First-principles data

rSCAN predicts that cubic KVBr₆ (space group No. 216) has a cell volume V (32 atoms) of 1079 Å³.

rVV10 predicts that rhombohedral Hf₂SnSe₆ (space group No. 148) has a conventional cell volume (hexagonal axes) of 715.1 Å³ and a number of formula units Z of 3.

r2SCAN+D4 predicts that Ba2EuSbO6 (space group Fm-3m) has a unit cell volume (Z = 4) of 613.2 Å³ and a volume per atom of 15.33 Å³.

r2SCAN gives wurtzite AlAs (space group P63mc) a cell volume (4 atoms) of 91.56 Å³.